Computed values

| Crystal | Space group | Functional | Field gradient Vzz (V) [×10²¹ V/m²] | Field gradient's asymmetry (V) | Quadrupole coupling size (V) [MHz] | Highest NQR line (V) [MHz] | Field gradient Vzz (Rh) [×10²¹ V/m²] | Field gradient's asymmetry (Rh) |
|---|---|---|---|---|---|---|---|---|
| V-Rh-Pt compound VRhPt$_{14}$ | P4/mmm | r2SCAN | -2.23 | 0.00 | 2.81 | 0.602 | 1.00 | 0.00 |